First-principles data

[PBE] Ti3V3Tl2C2 (P-4m2): cell volume V (10 atoms) = 144.8 Å³
[r2SCAN] NaLiTe (#62): cell volume V = 293.3 Å³, number of formula units Z = 4
[r2SCAN] NaHf4OsBi2 (#140): cell volume V = 714.6 Å³, number of formula units Z = 4
[OFR2] LaIrSiO (#129): cell volume V (Z = 2) = 130.6 Å³
[PBEsol] zircon-type LuVO4: cell volume V (24 atoms) = 304.7 Å³, volume per atom = 12.70 Å³
[r2SCAN+rVV10] Sc2GeN (#194): cell volume V = 121.8 Å³, number of formula units Z = 2
[r2SCAN] Pt3PdGeSi3 (Pm): cell volume V = 122.9 Å³, number of atoms in the cell = 8, volume per atom = 15.36 Å³
[HSE06] CuScTe2 (#156): cell volume V (Z = 1) = 105.0 Å³
[PET-OMAD-S (machine-learned potential)] Ba5Ga5Si (#187): cell volume V (Z = 1) = 315.2 Å³
[PET-MAD-S 1.6 (machine-learned potential)] In4Te2SeS (#119): cell volume V = 433.3 Å³, number of atoms in the cell = 16
[SevenNet-0 (machine-learned potential)] FeCoB2 (Pmn21): cell volume V (Z = 2) = 62.56 Å³
[MACE-MPA-0 (machine-learned potential)] CsAuICl2 (#69): cell volume V (40 atoms) = 1535 Å³, volume per atom = 38.36 Å³